RaGdAgSe3 (Cmcm, #63) was studied in HSE06, where its calculated minimum direct energy gap equals 2.46 eV and its bandgap calculated with spin–orbit coupling (SOC) equals 2.05 eV.
bismuthinite (bismuth trisulfide) (geometry optimized at the r²SCAN+rVV10 level) was studied in DD-RSH-CAM with spin-orbit coupling, where its calculated minimum direct energy gap equals 1.51 eV. In experiments on Bi2S3 (Pnma), the smallest direct gap is 1.7 eV (electrodeposited film).
barium aluminum niobate (Fm-3m, #225) was studied in HSE06, where its calculated minimum direct energy gap equals 4.49 eV.
Within HSE06, Na2ZnGaF8 (Cmmm, #65) is found to have a calculated minimum direct energy gap of 1.72 eV.
Ba3ScUS6 (R-3c) was studied in HSE06, where its calculated minimum direct energy gap equals 0.75 eV.
Rb2KNpCl8 (P2/m, #10) was studied in HSE06, where its calculated minimum direct energy gap equals 2.05 eV.
Sr4Ga2O7 (P21/c, #14) was studied in HSE06, where its calculated minimum direct energy gap equals 4.79 eV and its bandgap calculated with spin–orbit coupling (SOC) equals 4.78 eV.
α-Ga2O3 (R-3c) was studied in HSE06, where its calculated minimum direct energy gap equals 4.80 eV and its bandgap calculated with spin–orbit coupling (SOC) equals 4.55 eV. In the lab, it shows a smallest direct gap of 5.3 eV (α (corundum)) and a band gap of 5.1 eV (α, corundum).